Computed values

Zr₃Ag₄Zn₂ (space group Cccm, No. 66) by r2SCAN meta-GGA => plasma frequency 3.82 eV, rms Fermi velocity 5.51 ×10⁵ m/s, resistivity times mean free path 21.0 ×10⁻¹⁶ Ω m², lowest plasma frequency 2.20 eV, highest plasma frequency 5.83 eV, resistivity times mean free path along best axis 9.98 ×10⁻¹⁶ Ω m²
PbFe2PaO8 (space group I-4m2) by r2SCAN+U => sizes of spin moments (with spin-orbit coupling, Fe) 3.55 μB, net spin moment (with spin-orbit coupling) 0.19 μB per formula unit